Calculated properties

| Crystal | Symmetry | Method | Result |
|---|---|---|---|
| Ba₃In₂WO₉ | Immm | r²SCAN | Vzz at the W nucleus 2.68 ×10²¹ V/m²; electric field gradient asymmetry η at the tungsten nucleus 0.30 |
| LaInTeSe | R3m | PBEsol | calculated electronic band gap 0.52 eV |